r²SCAN gives Ba7NiAl6Si7 (No. 187) a magnetic moment of 0.0 μB/atom.